Within r2SCAN with HSE06 band edges, amorphous Al2O3 with a crystalline MoTaC2 metal gate, with 7 interfacial O atoms per nm² (remark: a learned potential made the glass; doubtful) is found to have a p-type Schottky barrier height of 3.419 eV.
CaSeO3 (Pnma, no. 62) (T = 300 K) was studied in r2SCAN, where its median mean free path of heat-carrying phonons equals 20 nm, its median vg (heat carriers) equals 2.5 km s⁻¹ and its median τ of heat-carrying phonons equals 7.3 ps.
Within r2SCAN+U, spinel WNa2O4 is found to have an a-axis lattice thermal conductivity κ_lat at 300 K (r2SCAN+U, phonon BTE) of 2.41 W/(m·K), a b-axis lattice thermal conductivity κl at T = 300 K from Boltzmann transport theory at the r²SCAN+U level of 2.41 W/(m·K), a lattice thermal conductivity along the c axis at 300 K (BTE, r2SCAN+U) of 2.41 W/(m·K), a lattice thermal conductivity along the most conductive direction at 300 K (BTE, r2SCAN+U) of 2.41 W/(m·K), a r2SCAN+U BTE phonon MFP at 50% thermal conductivity accumulation at 300 K of 10.7 nm and a κl,avg (300 K, isotopically pure, BTE, r²SCAN+U) of 2.43 W/(m·K).
Within r2SCAN, Ruddlesden–Popper Rh2Sr3O7 is found to have a Rh 4d orbital occupancy per atom of 7.0, a rhodium 4d band centre (filled states only, Fermi level at zero) of -3.56 eV, an O 2p orbital occupancy per atom of 5.1 and an oxygen 2p band centre (filled states only, Fermi level at zero) of -3.24 eV.
Within r2SCAN+rVV10, Mg4MnTe5 (I-4) is found to have a distance between the nearest manganese and tellurium atoms of 2.73 Å and a distance between the nearest magnesium and tellurium atoms of 2.78 Å.
LiAg5F6 (C2/m) was studied in r2SCAN shifted to the HSE06 gap, where its n(589 nm) nearly ⊥ bc equals 1.96, its principal refractive index at 589 nm (axis inclined 6° to c) equals 1.98 and its refractive index for 589 nm light polarised parallel to the b-axis equals 1.99.
Within r2SCAN, NiFeCaAs2 (I-4m2, no. 119) is found to have a bulk modulus B of 66 GPa.
amorphous SnZnInOx (Sn:Zn:In = 47:40:13) was studied in r2SCAN with HSE06's shift (remark: a learned potential made the glass), where its RI at 633 nm equals 2.068.